Compound	Symmetry	Method	Mean electron effective mass [m_e]
DyK₂TbTe₄	P2/m	r2SCAN+rVV10	0.48
AlH₆LiMg	P321	DFT-r2SCAN	0.42